{"compound": "Sr2ZnPtO6", "space_group": "C2/m", "method": "r²SCAN", "plasma energy [eV]": 1.50, "root-mean-square Fermi velocity [×10⁵ m/s]": 1.76, "ρ0 × λ [×10⁻¹⁶ Ω m²]": 42.7, "minimum unscreened plasma frequency [eV]": 1.32, "ωp,max [eV]": 1.70, "product of bulk resistivity and mean free path (ρ0λ) along the optimal axis [×10⁻¹⁶ Ω m²]": 35.1}
{"compound": "La2MgAl", "space_group": "Imm2", "method": "r²SCAN", "plasma energy [eV]": 3.39, "root-mean-square Fermi velocity [×10⁵ m/s]": 3.65, "ρ0 × λ [×10⁻¹⁶ Ω m²]": 17.3, "minimum unscreened plasma frequency [eV]": 2.67, "ωp,max [eV]": 4.04, "product of bulk resistivity and mean free path (ρ0λ) along the optimal axis [×10⁻¹⁶ Ω m²]": 12.6}
{"compound": "Co2HfIn", "space_group": "P4/mmm", "method": "r²SCAN", "plasma energy [eV]": 3.30, "root-mean-square Fermi velocity [×10⁵ m/s]": 3.74, "ρ0 × λ [×10⁻¹⁶ Ω m²]": 18.9, "minimum unscreened plasma frequency [eV]": 1.80, "ωp,max [eV]": 3.83, "product of bulk resistivity and mean free path (ρ0λ) along the optimal axis [×10⁻¹⁶ Ω m²]": 14.1}
{"compound": "Ca8Ir2Zn", "space_group": "Cm", "method": "r²SCAN", "plasma energy [eV]": 2.28, "root-mean-square Fermi velocity [×10⁵ m/s]": 3.37, "ρ0 × λ [×10⁻¹⁶ Ω m²]": 33.4, "minimum unscreened plasma frequency [eV]": 2.13, "ωp,max [eV]": 2.40, "product of bulk resistivity and mean free path (ρ0λ) along the optimal axis [×10⁻¹⁶ Ω m²]": 31.1}
{"compound": "CaIr2Ga9", "space_group": "P6/mmm", "method": "r²SCAN", "plasma energy [eV]": 3.14, "root-mean-square Fermi velocity [×10⁵ m/s]": 7.00, "ρ0 × λ [×10⁻¹⁶ Ω m²]": 35.5, "minimum unscreened plasma frequency [eV]": 2.99, "ωp,max [eV]": 3.43, "product of bulk resistivity and mean free path (ρ0λ) along the optimal axis [×10⁻¹⁶ Ω m²]": 30.4}
{"compound": "Mg5Rh4Au", "space_group": "P4/mmm", "method": "r²SCAN", "plasma energy [eV]": 5.58, "root-mean-square Fermi velocity [×10⁵ m/s]": 6.90, "ρ0 × λ [×10⁻¹⁶ Ω m²]": 11.3, "minimum unscreened plasma frequency [eV]": 5.31, "ωp,max [eV]": 5.70, "product of bulk resistivity and mean free path (ρ0λ) along the optimal axis [×10⁻¹⁶ Ω m²]": 10.3}